DFT results

rhombohedral Sn4Ti7 (space group R-3m, No. 166), (10-11) face, slab thickness = 4.8 Å | r²SCAN | surface energy: 1.6 J/m2
monoclinic Al11CaPd (space group C2/m, No. 12) | r²SCAN | colour CIELAB (L*): 91 | colour CIELAB (a*): 0.00 | colour CIELAB (b*): -1 | colour CIELAB (C*): 1
cubic BiCs2F6Rb (space group Fm-3m, No. 225), p-type transport | r²SCAN + spin-orbit coupling | Seebeck coefficient at 600 K (doping 1e+18 per cm³): 750 μV/K | Seebeck coefficient at 600 K (doping 1e+19 per cm³): 552 μV/K | Seebeck coefficient at 600 K (doping 1e+20 per cm³): 353 μV/K | Seebeck coefficient at 600 K (doping 1e+21 per cm³): 155 μV/K
triclinic potassium dimolybdate (space group P-1, No. 2) | B3LYP | calculated band gap: 5.3 eV
tetragonal B2Co2Tb (space group I4/mmm, No. 139) | PBEsol (remark: not the ground state) | density of states within about 0.2 eV of the Fermi level: 1.179 states/eV per atom | spin polarisation near the Fermi level: -72.54 % | largest spin moment on one atom: 5.964 μB
orthorhombic OsAs2(010) with a wurtzite-derived Zn2PN3(100) overlayer | r²SCAN+rVV10 | work of separation: 0.966 J/m² | shortest distance across: 1.95 Å | interface dipole: -0.746 eV
orthorhombic MgPt2Sc3 (space group Pmc21, No. 26) | r²SCAN | elastic constant (C11): 127 GPa | elastic constant (C12): 90.7 GPa | elastic constant (C13): 84.9 GPa | elastic constant (C22): 160 GPa | elastic constant (C23): 70.6 GPa | elastic constant (C33): 90.9 GPa
tetragonal Cu2InY2 (space group P4/mbm, No. 127), [110] axis strained uniaxially by +2.4% | SG4 | volume: 21 Å³/atom
tetragonal Co4CrMn3 (space group I4/mmm, No. 139) | r²SCAN | plasma frequency: 2.87 eV | rms Fermi velocity: 2.81 ×10⁵ m/s | resistivity times mean free path: 19.9 ×10⁻¹⁶ Ω m² | lowest plasma frequency: 2.38 eV | highest plasma frequency: 3.09 eV | resistivity times mean free path along best axis: 16.7 ×10⁻¹⁶ Ω m²
monoclinic AgBiIn4 (space group Pm, No. 6), Pb dopant on an In site (site 3 of 4), Pb doping level: 6.25% | r²SCAN | density of states within about 0.4 eV of the Fermi level: 0.388 states/eV per atom
orthorhombic PdRhTe3 (space group Cmc21, No. 36) | r²SCAN | unscreened plasma energy of free electrons: 3.44 eV | least unscreened plasma energy over polarisations: 3.22 eV | lowest plasmon: 17.94 eV | sunlight absorbed by an opaque piece: 46 % | daylight through a 10 nm film: 25 % | width of hyperbolic range: 0.00 eV
tetragonal aluminum arsenide (space group P42/mnm, No. 136) | r²SCAN+rVV10 | shear modulus: 24 GPa | Young's modulus: 64 GPa [expt.: AlAs (F-43m): shear modulus = 44 GPa, Young's modulus = 116 GPa]
tetragonal AlPt2Si (space group P4mm, No. 99) | r²SCAN | plasma frequency: 5.50 eV | rms Fermi velocity: 7.21 ×10⁵ m/s | resistivity times mean free path: 13.5 ×10⁻¹⁶ Ω m² | lowest plasma frequency: 5.17 eV | highest plasma frequency: 5.65 eV | resistivity times mean free path along best axis: 12.8 ×10⁻¹⁶ Ω m²
Hf2ON2 (space group P1) | r²SCAN | distance to the next valence band: 0.08 eV
orthorhombic CaFeSi2 (space group Cmcm, No. 63), at 7.5 GPa | r²SCAN | calculated band gap: 0.0 eV
Rb3Pr3P4S16 (space group P-1), S vacancy, site 2i at 0.27 0.08 0.7 | r²SCAN+rVV10 with HSE06 band edges (remark: further charges may be stable; 4f levels left out) | transition level above valence band (+2/+1): 0.38 eV | transition level below conduction band (+2/+1): 2.89 eV | transition level above valence band (+1/0): 0.87 eV | transition level below conduction band (+1/0): 2.40 eV